Calculated properties

Q: What does MACE-MPA-0 (machine-learned potential) give for trigonal Cd4Sn2SeTe5 [P3m1]?
A: The unit-cell volume is 351.2 Å³ and the number of atoms in the cell is 12.

Task: estimate the PET-OMat-S (machine-learned potential) result for tetragonal ZrPt2Ni [I4/mmm].
Answer: unit-cell volume (8 atoms) 125.1 Å³

Q: What does r²SCAN give for monoclinic Ca2AgSi2 [C2/m]?
A: The unit-cell volume is 441.0 Å³, the number of atoms in the cell is 20 and the volume per atom is 22.05 Å³.

Task: estimate the r²SCAN+rVV10 result for trigonal LiIrS2 [P-3m1].
Answer: unit-cell volume 62.60 Å³, number of formula units Z 1 and volume per atom 15.65 Å³